Calculated properties

With r2SCAN meta-GGA, we obtain for Cu3Ag [P4/nmm] a superconducting Tc (mu* = 0.10) of 0.00 K and a superconducting Tc (mu* = 0.16) of 0.00 K.

Calculations on Ba2BiSb2 [Immm] with PBEsol with spin–orbit coupling yield a superconducting Tc (mu* = 0.10) of 4.1 K and a superconducting Tc (mu* = 0.16) of 2.5 K.

Calculations on NiHf<sub>6</sub>Sb<sub>2</sub> [P-62m] with PBEsol with spin–orbit coupling yield a superconducting Tc (mu* = 0.10) of 0.16 K and a superconducting Tc (mu* = 0.16) of 0.00 K.

Calculations on AlRhLu [Pnma] with r2SCAN meta-GGA yield a superconducting Tc (mu* = 0.10) of 1.3 K and a superconducting Tc (mu* = 0.16) of 0.37 K.

Calculations on BaNiGe [Pnma] with r2SCAN meta-GGA yield a superconducting Tc (mu* = 0.10) of 1.7 K and a superconducting Tc (mu* = 0.16) of 0.55 K.